DFT results

cubic Zn2FeH6 (Fm-3m, cubic) was studied in DFT-PBEsol, where its wavenumber of the lowest-lying optical phonon at the Brillouin zone centre (negative if imaginary) equals -409.4 cm-1, its average high-frequency dielectric constant equals 8.536, its n_avg (long-wavelength limit, mean over directions) equals 2.922 and its extraordinary minus ordinary refractive index equals 0.000.

monoclinic Au6Ge5 (C2/m, monoclinic) was studied in DFT-PBEsol, where its density of states N(E) averaged over approximately EF ± 0.4 eV equals 0.346 states/eV per atom.

monoclinic CuCr(NH3)4O4 (C2/c, monoclinic) was studied in r2SCAN+U+rVV10, where its E above hull equals 97 meV atom⁻¹ and its volumetric mass density equals 2.26 g cm⁻³.

Indium substituting for tantalum (site 1 of 2) in orthorhombic TaIr (Pmma, orthorhombic) (1 in every 12 substituted) was studied in DFT-PBEsol, where its energy of substitution equals 1.4 eV.

Within DFT-r2SCAN, tetragonal Mg2Ga9Al (P4/mmm, tetragonal) is found to have a D(EF) of 0.34 per eV per atom.

trigonal CaSiTeO6 (P312, trigonal) was studied in DFT-r2SCAN, where its principal EFG component Vzz at the Te site equals 3.93 ×10²¹ V/m², its Te quadrupolar asymmetry parameter ηQ equals 0.00, its principal EFG component Vzz at the O site equals 9.98 ×10²¹ V/m², its O quadrupolar asymmetry parameter ηQ equals 0.78, its O quadrupolar coupling constant CQ (absolute value) equals 6.18 MHz and its highest O NQR frequency equals 1.69 MHz.

trigonal Ni2Au3CuSn6 (P-31m, trigonal) was studied in MACE-MPA-0 (machine-learned potential), where its arithmetic mean of the Voigt and Reuss shear moduli equals 29.84 GPa, its VRH Young's modulus equals 79.89 GPa, its stiffness matrix element C11 equals 114.7 GPa, its stiffness matrix element C12 equals 68.81 GPa, its stiffness matrix element C13 equals 55.63 GPa and its stiffness matrix element C33 equals 155.3 GPa.

monoclinic MnFeSi2 (P2_1, monoclinic) was studied in DFT-r2SCAN, where its magnetic moment equals 0.8 μB per atom.

Within r2SCAN+U, AgCoAsO4 (I-4) is found to have a mean atoms-in-molecules (AIM) charge on Ag of 0.69 e, a mean atoms-in-molecules (AIM) charge on Co of 1.42 e, a mean atoms-in-molecules (AIM) charge on As of 2.80 e and a mean atoms-in-molecules (AIM) charge on O of -1.23 e.

Within DFT-r2SCAN, monoclinic FeGeS (P2_1/c, monoclinic) is found to have an E above hull of 185 meV atom⁻¹, a cohesive energy Ec of 4.01 eV/atom and a volumetric mass density of 6.35 g cm⁻³.

tetragonal ZrMo2CN2 (I4mm, tetragonal) was studied in r2SCAN+SOC (remark: doubtful: it includes the strain energy of another functional's geometry), where its formation energy from the elements equals -0.7 eV/atom.

Within DFT-HSE06, monoclinic Tl2Ti4O9 (C2/m, monoclinic) is found to have a calculated Eg (direct) of 4.12 eV, a calculated E_gap with SO coupling of 3.87 eV and a calculated lowest direct bandgap including spin-orbit interaction of 4.01 eV.

Within DFT-r2SCAN, orthorhombic La7Co2Ga2 (Cmmm, orthorhombic) is found to have a principal EFG component Vzz at the Co site of -5.84 ×10²¹ V/m², a Co quadrupolar asymmetry parameter ηQ of 0.56, a Co quadrupolar coupling constant CQ (absolute value) of 59.3 MHz, a highest Co NQR frequency of 12.3 MHz, a principal EFG component Vzz at the Ga site of 5.21 ×10²¹ V/m² and a Ga quadrupolar asymmetry parameter ηQ of 0.83.

Within DFT-r2SCAN, orthorhombic Sr2ZnZrS5 (Cmc2_1, orthorhombic) is found to have an elastic stiffness C11 of 127 GPa, an elastic stiffness C12 of 29.2 GPa, an elastic stiffness C13 of 29.7 GPa, an elastic stiffness C22 of 79.8 GPa, an elastic stiffness C23 of 40.2 GPa and an elastic stiffness C33 of 71.3 GPa.

an amorphous solid of 40.0% P2O5, 20.0% Al2O3, 35.0% Na2O, 5.0% K2O by moles was studied in r2SCAN+rVV10 (remark: a learned potential made the glass), where its specific mass equals 2.59 g cm⁻³.

Silicon on the zinc site in monoclinic Zn2Si2As3P (C2, monoclinic) (at the allowed chemical potentials that minimize its formation energy) was studied in r2SCAN with HSE06 band edges, where its E_f(q = +2, EF = E_VBM) equals -0.27 eV, its E_f(q = +1, EF = E_VBM) equals 0.87 eV, its E_f(q = 0, EF = E_VBM) equals 2.29 eV, its E_f(q = -1, EF = E_VBM) equals 4.25 eV and its E_f(q = -2, EF = E_VBM) equals 6.53 eV.